Computed values

| Formula | Method | Remark | Schottky barrier Φn [eV] | Schottky barrier Φp [eV] |
|---|---|---|---|---|
| TiN(100)/Mg₂V₂O₇(001) interface | r2SCAN+rVV10 with HSE06 band edges | this method failed a lab check: a barrier's change between two metals on one substrate | 0.410 | 3.81 |
| ErH2 on AlN(000-1) | r2SCAN with HSE06 band edges | this method failed its lab check; 4f levels left out | 2.34 | 3.27 |